the antiperovskite Ca$_{3}$GeN (1 0 0) surface was studied in RPBE (remark: on the CaGe side of (100), next to Ca and Ge), where its E$_{a}$(N$_{2}$(g) dissociative adsorption, RPBE) equals 1.43 eV and its final-state energy E$_{FS}$ for N$_{2}$ dissociation (adjacent fragments, RPBE) equals 0.58 eV.